Calculated properties

compound, symmetry, system, theory, remark, result
SrAlSi2, P-3m1, -, r2SCAN, -, density of states at the Fermi energy 0.16 per eV per atom
greenockite (cadmium sulfide), -, Cd vacancy, HSE06, -, transition level ε(4+/2+) measured from the VBM 0.07 eV; transition level ε(4+/2+) measured down from the CBM 2.16 eV; transition level ε(2+/0) measured from the VBM 0.79 eV; transition level ε(2+/0) measured down from the CBM 1.44 eV; transition level ε(0/2−) measured from the VBM 1.07 eV; transition level ε(0/2−) measured down from the CBM 1.16 eV
triclinic GaInS₃TeZn, "P1, #1", electrons in the conduction band, r2SCAN+SOC, -, peak thermoelectric power factor per relaxation time at 300 K for a thermopower magnitude of 100 μV/K or more 1.9 ×10¹⁰ W/(m K² s); peak thermoelectric power factor per relaxation time at 600 K for a thermopower magnitude of 100 μV/K or more 6.8 ×10¹⁰ W/(m K² s); peak thermoelectric power factor per relaxation time at 900 K for a thermopower magnitude of 100 μV/K or more 18 ×10¹⁰ W/(m K² s)
tetragonal BeLaNPd, "P4/nmm, #129", -, r2SCAN, -, average interband ε₂ between 800 and 2500 nm 5.8
monoclinic Ga₂O₄Ti, "P2/m, #10", -, r2SCAN, -, V/N 12.9 Å^3/atom
rhombohedral LaPtSi₂, "R3̄m, #166", -, r2SCAN, -, ρλ perpendicular to the c-axis 18.05 10⁻¹⁶ Ω m²; c-axis resistivity–mean free path product 19.32 10⁻¹⁶ Ω m²
antiperovskite Co₃FeN, -, -, PBEsol+DMFT, -, calculated band gap Eg 0.00 eV
P63/mmc Hf(10-10) on Fm-3m CdO(100), -, -, r2SCAN+rVV10, this method failed a lab check: work of separation, work of separation 3.16 J/m2
BiVO₄(010) (C2/c) covered by SrO(100) (Fm3̄m), -, -, r2SCAN+rVV10, -, work of separation 0.927 J/m2; shortest nearest-neighbour distance across the interface 2.38 angstrom; interface dipole -3.11 eV
a-(Al₂O₃)₀.₂₅₉(ZnO)₀.₅₁₉(In₂O₃)₀.₂₂₂, -, -, r2SCAN, a learned potential made the glass, static relative permittivity 11.6
CrPSe3S, C2/m, -, r2SCAN+rVV10, -, principal EFG component Vzz at the S site 16.9 ×10²¹ V/m²; ηQ(S) 0.24; S quadrupolar coupling constant CQ (absolute value) 28.3 MHz; highest NQR transition frequency for S 14.3 MHz
rhombohedral CaISeTl, "R3m, #160", -, r2SCAN+rVV10 shifted to the HSE06 gap, -, "direct absorption onset at α = 1 μm⁻¹ 3.38 eV; calculated optical absorption onset relative to Eg 0.62 eV; direct absorption onset at α = 10 μm⁻¹ 3.73 eV; direct optical absorption coefficient α at λ = 589 nm 0.00 per μm; ideal solar cell efficiency η (thickness L = 0.5 μm, direct absorption) 1.8 %"
Ca2P2Se6, R-3, at 300 K, r2SCAN+rVV10, -, lattice thermal conductivity along the a axis within a single 100 nm grain 2.3 W/m·K; κL along b in a single 100 nm grain 2.3 W/m·K; c-axis κph within one 100 nm crystallite 0.46 W/m·K
cubic EuF₃Fr, "Pm3̄m, #221", -, r2SCAN+U, -, mean local plus induced spin moment per Eu atom 6.99 μ_B
triclinic FeMg₇O₁₆Si₄, "P1̄, #2", calculated at 300 K, r2SCAN+U, -, κ_lat (a axis) 10 W/m·K; lattice contribution to the b-axis thermal conductivity 9.3 W/m·K; lattice part of the thermal conductivity along c 4.6 W/m·K
rhombohedral Ba₃CaO₆Ru(011̄2), "R3̄c, #167", "O termination above Ba, from the bulk band edges", r2SCAN, -, surface electron affinity (EA) 2.88 eV
monoclinic Pd₄Sn₃Y, "Pm, #6", -, r2SCAN, -, unscreened plasma energy of the conduction electrons 4.29 eV; minimum unscreened ħω_p over polarizations 3.67 eV; lowest volume plasmon energy Ep 12.76 eV; plasmonic quality factor −ε1/ε2 at 633 nm 0.49; solar absorptance αs (opaque) 36 %; light transmittance τv of a 10 nm layer 31 %
hexagonal BFe₆Si₂, "P6̄2m, #189", -, r2SCAN, -, volumetric mass density 6.94 g/cm³; energy above the convex hull of competing phases -21 meV atom⁻¹; cohesive energy Ec 5.10 eV atom⁻¹; Fermi-level density of states 0.36 per eV per atom
C14H12MnNO3, P-1, -, r2SCAN+rVV10, -, shear modulus μ 5.2 GPa; elastic modulus (E) 13.6 GPa; ν 0.31; volumetric mass density 1.62 g/cm³; incompressibility K 11.8 GPa; elastic anisotropy index Aᵁ 0.78
Fr2AgAsS4, P-1, -, r2SCAN+rVV10, -, energy above the convex hull 0.0 meV atom⁻¹; volumetric mass density 5.13 g/cm³; formation energy with SOC -0.766 eV atom⁻¹
Pm-3n Nb3Ge(110) on Pm-3m CoGa(110), -, -, r2SCAN+rVV10, -, work of separation 4.06 J/m2; shortest nearest-neighbour distance across the interface 2.48 angstrom; work function of Nb₃Ge minus that of CoGa -1.26 eV
tetragonal Ba₂Ge₂OS₆Zn, "P4̄2₁m, #113", -, r2SCAN, -, ratio of bulk modulus to shear modulus 2.14; longitudinal speed of sound 4.41 km s⁻¹; shear wave velocity 2.37 km s⁻¹; average sound velocity 2.64 km s⁻¹; TD 269 K; glass limit of κ_lat 0.59 W/m·K
tetragonal AgHf₃Ru₂, "P4/mmm, #123", -, r2SCAN, -, colour parameter L* 76; a* 0.00; colour coordinate b* 8; chroma C* 8
tetragonal Br₂Cl₄IrRb₂, "I4/mmm, #139", -, r2SCAN+rVV10, -, V/N 27.4 Å^3/atom